According to r²SCAN+rVV10, monoclinic ScAl₃N₄ (010) [wurtzite (11-20)] covered by tetragonal Mo₅Si₃ (101) (remark: this method failed a lab check: work of separation) has a work of separation W_sep of 2.47 J m-2.
At the DFT (r2SCAN) level, trigonal BiK₃As₆Se₁₂ in P3̄ shows an electron band mass of 0.36 mₑ.